First-principles data

Q: What does r2SCAN give for BiLa2NF (I-4m2)?
A: The E_hull is 42 meV atom⁻¹, the cohesive energy (E_coh) is 5.36 eV/atom, the DOS at E_F is 0.17 per eV per atom, the Sommerfeld constant without mass enhancement is 2.00 mJ/(mol K²), the crystal density is 7.19 g/cm³ and the heat of formation with spin-orbit effects included is -2.210 eV/atom.

Q: What does r2SCAN give for In2MnZr6 (P-62m)?
A: The E_hull is 60 meV atom⁻¹, the cohesive energy (E_coh) is 4.91 eV/atom, the DOS at E_F is 0.78 per eV per atom, the Sommerfeld constant without mass enhancement is 16.56 mJ/(mol K²) and the crystal density is 6.93 g/cm³.

Task: estimate the r2SCAN result for Sn4Ca3Sr2 (P21/c).
Answer: E_hull 12 meV atom⁻¹, cohesive energy (E_coh) 3.31 eV/atom, DOS at E_F 0.78 per eV per atom, Sommerfeld constant without mass enhancement 16.65 mJ/(mol K²), crystal density 4.34 g/cm³ and heat of formation with spin-orbit effects included -0.772 eV/atom

Q: What does r2SCAN+rVV10 give for SrLa2AlN (P4/mmm)?
A: The E_hull is 58 meV atom⁻¹, the cohesive energy (E_coh) is 4.57 eV/atom, the DOS at E_F is 0.54 per eV per atom, the Sommerfeld constant without mass enhancement is 6.35 mJ/(mol K²) and the crystal density is 5.03 g/cm³.

Task: estimate the r2SCAN result for PtVHf2 (P4/mmm).
Answer: E_hull 59 meV atom⁻¹, cohesive energy (E_coh) 6.37 eV/atom, DOS at E_F 0.66 per eV per atom, Sommerfeld constant without mass enhancement 6.28 mJ/(mol K²), crystal density 13.85 g/cm³ and heat of formation with spin-orbit effects included -0.607 eV/atom

Task: estimate the r2SCAN result for Ni4YP3 (P4/mmm).
Answer: E_hull 23 meV atom⁻¹, cohesive energy (E_coh) 4.97 eV/atom, DOS at E_F 0.56 per eV per atom, Sommerfeld constant without mass enhancement 10.56 mJ/(mol K²) and crystal density 6.61 g/cm³

Task: estimate the r2SCAN+U result for Cu6Sr4F19 (I23).
Answer: E_hull 40 meV atom⁻¹, DOS at E_F 0.27 per eV per atom, Sommerfeld constant without mass enhancement 18.6 mJ/(mol K²) and crystal density 4.91 g/cm³

Q: What does r2SCAN give for Ag2MgSb (P4/mmm)?
A: The E_hull is 104 meV atom⁻¹, the cohesive energy (E_coh) is 2.61 eV/atom, the DOS at E_F is 0.22 per eV per atom, the Sommerfeld constant without mass enhancement is 2.04 mJ/(mol K²), the crystal density is 7.55 g/cm³ and the heat of formation with spin-orbit effects included is -0.110 eV/atom.

Task: estimate the r2SCAN result for BaCa2MgIn4 (R-3m).
Answer: E_hull 103 meV atom⁻¹, cohesive energy (E_coh) 2.64 eV/atom, DOS at E_F 0.33 per eV per atom, Sommerfeld constant without mass enhancement 6.32 mJ/(mol K²) and crystal density 4.63 g/cm³

Task: estimate the r2SCAN result for Y5ScIr6 (Cmmm).
Answer: E_hull 24 meV atom⁻¹, cohesive energy (E_coh) 6.50 eV/atom, DOS at E_F 0.30 per eV per atom, Sommerfeld constant without mass enhancement 8.5 mJ/(mol K²), crystal density 11.74 g/cm³ and heat of formation with spin-orbit effects included -0.854 eV/atom

Q: What does r2SCAN+rVV10 give for Bi3Eu5 (P63/mcm)?
A: The E_hull is 10 meV atom⁻¹, the cohesive energy (E_coh) is 3.52 eV/atom, the DOS at E_F is 0.28 per eV per atom, the Sommerfeld constant without mass enhancement is 5.28 mJ/(mol K²), the crystal density is 8.34 g/cm³ and the heat of formation with spin-orbit effects included is -1.053 eV/atom.

Task: estimate the r2SCAN result for Fe2MnCr (F-43m).
Answer: E_hull 77 meV atom⁻¹, cohesive energy (E_coh) 3.93 eV/atom, DOS at E_F 0.38 per eV per atom, Sommerfeld constant without mass enhancement 3.52 mJ/(mol K²) and crystal density 7.33 g/cm³

Task: estimate the r2SCAN result for GaZnPtMn (I-4m2).
Answer: E_hull 54 meV atom⁻¹, cohesive energy (E_coh) 3.77 eV/atom, DOS at E_F 0.29 per eV per atom, Sommerfeld constant without mass enhancement 2.72 mJ/(mol K²), crystal density 11.14 g/cm³ and heat of formation with spin-orbit effects included -0.453 eV/atom

Q: What does r2SCAN give for RhCoCa2N2 (Pmmm)?
A: The E_hull is 1 meV atom⁻¹, the cohesive energy (E_coh) is 4.70 eV/atom, the DOS at E_F is 0.32 per eV per atom, the Sommerfeld constant without mass enhancement is 4.50 mJ/(mol K²) and the crystal density is 4.81 g/cm³.

Task: estimate the r2SCAN result for NiPd3As8 (R-3).
Answer: E_hull 12 meV atom⁻¹, cohesive energy (E_coh) 3.64 eV/atom, DOS at E_F 0.17 per eV per atom, Sommerfeld constant without mass enhancement 4.8 mJ/(mol K²) and crystal density 7.66 g/cm³

Q: What does r2SCAN give for Pd7Ta (I4/mmm)?
A: The E_hull is 20 meV atom⁻¹, the cohesive energy (E_coh) is 4.91 eV/atom, the DOS at E_F is 0.33 per eV per atom, the Sommerfeld constant without mass enhancement is 6.24 mJ/(mol K²), the crystal density is 12.73 g/cm³ and the heat of formation with spin-orbit effects included is -0.326 eV/atom.